Crystal	Space group	System	Functional	Remark	Work function φ [eV]
ε-Cu3Sb	-	(010)-oriented surface, CuSb termination above 2 Cu	r²SCAN	-	4.8
LiY2Si2	P4/mbm	(210)-oriented surface	r²SCAN	-	3.7
LiTaO2	P6_3/mmc	(10-12)-oriented surface, O termination above Ta	r²SCAN	-	4.2
La4CoSnBi	Cmcm	(001)-oriented surface, 2 La termination above La2CoSnBi	r²SCAN	-	2.5
CaNi2Ge2	I4/mmm	(001)-oriented surface, Ca termination above Ge	r²SCAN	-	2.5
SrHgSn	P6_3mc	(10-12)-oriented surface, Hg termination above Sn and 2 Sr	r²SCAN	-	3.4
InSn2Sb	I-42d	(110) surface, 7.0 Å film	r²SCAN	doubtful: the k-mesh, or the interpolation on it, may be too coarse	4.4
Hf3NbO	Pm-3m	(111)-oriented surface, half a layer of O termination above Hf3Nb	r²SCAN	-	4.3
RuIn3	P4_2/mnm	(100)-oriented surface, half a layer of In termination above RuIn2	r²SCAN	-	4.1
Bi3PdO7	C222_1	(111)-oriented surface, O termination above O and Pd	r²SCAN	-	5.8
Rh6Sn4B	P63/mmc	(0001) surface, ending in 3 Rh over Sn	r²SCAN	-	5.0
V2CGe	R3m	(11-20)-oriented surface, 8.8-Å-thick slab	r²SCAN	-	4.1
HfZr4O	C2/c	(71-1)-oriented surface	r2SCAN+rVV10	-	3.5
AuBi2Sb	R-3m	(10-10)-oriented surface, 7.4-Å-thick slab	r²SCAN	-	4.2
KYbS2	R-3m	(10-11)-oriented surface, half a layer of K termination above S	r²SCAN	-	4.3
TmCoSn	Pnma	(001)-oriented surface, Tm termination above Sn	r²SCAN	-	2.5
BaScSb2	P2_1/c	(100)-oriented surface	r2SCAN+rVV10	-	3.9
Cr2ZrTaO8	Cmmm	(100) surface, ending in 2 O over Cr2ZrTaO4	r²SCAN	-	5.5
MnGeTe3	R-3	two-dimensional crystal, layer number N = 1	DFT-LDA	-	5.2
Ta2NbTe6	C2/m	(20-1)-oriented surface	r2SCAN+rVV10	-	5.0
Ti4O5	I4/m	(110) surface, ending in O over Ti	r²SCAN	-	2.7
CaAg4	I4/m	(110)-oriented surface, Ag termination above Ag and Ca	r²SCAN	-	4.2
MoB4	R-3m	(01-12)-oriented surface	r2SCAN+rVV10	-	4.8
YNb6Sn6	P6/mmm	(0001)-oriented surface, Sn termination above 3 Nb	r²SCAN	-	4.8
Ir3Co4	R-3m	(11-20)-oriented surface, 6.6-Å-thick slab	GGA-PBEsol	-	4.7
MgNi2H3	Cmce	(110) surface, 8.0 Å film	GGA-PBEsol	-	4.1
TaZn3	Pm-3m	(221) surface	r²SCAN	-	4.3
Pt3Ni	-	film, in (100) orientation,, thickness ~8 Å, Co replacing the outermost Ni atoms	GGA-PBEsol	-	5.5
Zn2In3	-	(100) film, about 11 Å thick, with Mg for the outermost In	r²SCAN	doubtful	3.9
MgGa5	C2/m	(110)-oriented surface, 11.0-Å-thick slab	DFT-LDA	-	4.4
La3FeSiS7	P6_3	(11-20)-oriented surface, La termination above La and S	r²SCAN	-	2.3
IrPtSi	F-43m	(110) surface, 9.9 Å film	r²SCAN	-	5.1